orthorhombic Ca$_3$MgGa (Cmcm) by DFT-r2SCAN → colour CIELAB (L*) 80, colour CIELAB (a*) 2, colour CIELAB (b*) 5, colour CIELAB (C*) 6
tetragonal Ni$_5$ZnSe (P4/mmm) by DFT-r2SCAN → colour CIELAB (L*) 85, colour CIELAB (a*) -2, colour CIELAB (b*) 9, colour CIELAB (C*) 9
monoclinic Ca$_2$Ag$_7$Al$_3$ (P2/m) by DFT-r2SCAN → colour CIELAB (L*) 85, colour CIELAB (a*) 1, colour CIELAB (b*) 16, colour CIELAB (C*) 16
monoclinic HgCd$_2$In$_2$Br$_6$ (P2/m) by r2SCAN+rVV10 → colour CIELAB (L*) 48, colour CIELAB (a*) 16, colour CIELAB (b*) -4, colour CIELAB (C*) 17
tetragonal Sc$_2$ZnSn$_2$ (P4/mbm) by DFT-r2SCAN → colour CIELAB (L*) 79, colour CIELAB (a*) -3, colour CIELAB (b*) 5, colour CIELAB (C*) 6
monoclinic Y$_6$AsTe$_3$Se$_2$ (C2/m) by r2SCAN+rVV10 → colour CIELAB (L*) 59, colour CIELAB (a*) 13, colour CIELAB (b*) 14, colour CIELAB (C*) 19
tetragonal Ca$_2$RhAu$_3$Ge$_4$ (P$\bar{4}$m2) by DFT-r2SCAN → colour CIELAB (L*) 76, colour CIELAB (a*) 7, colour CIELAB (b*) 9, colour CIELAB (C*) 12
tetragonal BaCaZn (I4mm) by DFT-r2SCAN → colour CIELAB (L*) 84, colour CIELAB (a*) -4, colour CIELAB (b*) 12, colour CIELAB (C*) 13
tetragonal La$_2$RuIrP$_2$O$_2$ (P$\bar{4}$m2) by DFT-r2SCAN → colour CIELAB (L*) 69, colour CIELAB (a*) -2, colour CIELAB (b*) 6, colour CIELAB (C*) 6
tetragonal LaPt$_2$Zn$_9$ (I4$_1$/amd) by DFT-r2SCAN → colour CIELAB (L*) 83, colour CIELAB (a*) -1, colour CIELAB (b*) 7, colour CIELAB (C*) 7
cubic Ba$_4$BiSn$_3$O$_{12}$ (Im$\bar{3}$m) by DFT-r2SCAN → colour CIELAB (L*) 43, colour CIELAB (a*) 6, colour CIELAB (b*) -7, colour CIELAB (C*) 9
LaCo2Ga (R-3m) by DFT-r2SCAN → colour CIELAB (L*) 79, colour CIELAB (a*) -1, colour CIELAB (b*) 5, colour CIELAB (C*) 5
tetragonal V$_2$MoB$_2$ (P4/mbm) by DFT-r2SCAN → colour CIELAB (L*) 79, colour CIELAB (a*) -1, colour CIELAB (b*) -1, colour CIELAB (C*) 1
orthorhombic ScPd$_8$Te$_2$ (Immm) by DFT-r2SCAN → colour CIELAB (L*) 77, colour CIELAB (a*) 2, colour CIELAB (b*) 0.00, colour CIELAB (C*) 2
tetragonal Ti$_3$Ga (I4/mmm) by DFT-r2SCAN → colour CIELAB (L*) 80, colour CIELAB (a*) 0.00, colour CIELAB (b*) 1, colour CIELAB (C*) 1
cubic NbFeCoIn (F$\bar{4}$3m) by DFT-r2SCAN → colour CIELAB (L*) 77, colour CIELAB (a*) 1, colour CIELAB (b*) -3, colour CIELAB (C*) 4
Fe2PtAu (Pmmm) by DFT-r2SCAN → colour CIELAB (L*) 82, colour CIELAB (a*) -1, colour CIELAB (b*) 6, colour CIELAB (C*) 6
cubic Ag$_3$Mn$_4$ZrO$_{12}$ (Im$\bar{3}$) by r2SCAN+U → colour CIELAB (L*) 62, colour CIELAB (a*) -3, colour CIELAB (b*) 1, colour CIELAB (C*) 3
Sr2Mg3 (Fdd2) by DFT-r2SCAN → colour CIELAB (L*) 88, colour CIELAB (a*) 1, colour CIELAB (b*) 9, colour CIELAB (C*) 9
tetragonal ThPt$_2$Si$_2$ (P4/nmm) by DFT-r2SCAN → colour CIELAB (L*) 74, colour CIELAB (a*) 0.00, colour CIELAB (b*) 3, colour CIELAB (C*) 3
Sr4Sn5Si2 (P2/m) by DFT-r2SCAN → colour CIELAB (L*) 74, colour CIELAB (a*) 0.00, colour CIELAB (b*) -1, colour CIELAB (C*) 1
Y3PdGa3 (C2/m) by DFT-r2SCAN → colour CIELAB (L*) 75, colour CIELAB (a*) -2, colour CIELAB (b*) 11, colour CIELAB (C*) 11
BaRuGa3 (Pm-3m) by DFT-r2SCAN → colour CIELAB (L*) 72, colour CIELAB (a*) 0.00, colour CIELAB (b*) -1, colour CIELAB (C*) 1
orthorhombic NbRh$_5$ (Cmmm) by DFT-r2SCAN → colour CIELAB (L*) 86, colour CIELAB (a*) 2, colour CIELAB (b*) 0.00, colour CIELAB (C*) 2
rhombohedral NiIr$_3$B$_3$ (R$\bar{3}$) by DFT-r2SCAN → colour CIELAB (L*) 77, colour CIELAB (a*) 1, colour CIELAB (b*) 6, colour CIELAB (C*) 6
tetragonal Rh$_2$FeAl (P4/mmm) by DFT-r2SCAN → colour CIELAB (L*) 76, colour CIELAB (a*) 0.00, colour CIELAB (b*) -3, colour CIELAB (C*) 3
orthorhombic SrYZn$_{10}$ (Pmmm) by DFT-r2SCAN → colour CIELAB (L*) 81, colour CIELAB (a*) 3, colour CIELAB (b*) -3, colour CIELAB (C*) 4
orthorhombic Y$_5$ZrIr$_6$ (Immm) by DFT-r2SCAN → colour CIELAB (L*) 74, colour CIELAB (a*) 8, colour CIELAB (b*) 15, colour CIELAB (C*) 17
Fe2ZnAl3 (P4/mmm) by DFT-r2SCAN → colour CIELAB (L*) 77, colour CIELAB (a*) 3, colour CIELAB (b*) 5, colour CIELAB (C*) 5
tetragonal Ca$_2$Ag$_4$Ga$_3$Al (P$\bar{4}$m2) by DFT-r2SCAN → colour CIELAB (L*) 90, colour CIELAB (a*) -4, colour CIELAB (b*) 10, colour CIELAB (C*) 11
epsilon-Cu3Sn (Pmmn) by DFT-r2SCAN → colour CIELAB (L*) 79, colour CIELAB (a*) -3, colour CIELAB (b*) -6, colour CIELAB (C*) 7
hexagonal BaMg$_2$Pd$_3$ (P6/mmm) by DFT-r2SCAN → colour CIELAB (L*) 79, colour CIELAB (a*) 4, colour CIELAB (b*) 2, colour CIELAB (C*) 4